Computed values

crystal	symmetry	method	result
Mg2O3Zn	C2/c	GAM	cell volume V 238.3 Å³; number of atoms in the cell 24; volume per atom 9.931 Å³
antiperovskite Cr3GaN	Pm-3m	PBEsol	volume of the unit cell (5 atoms) 53.80 Å³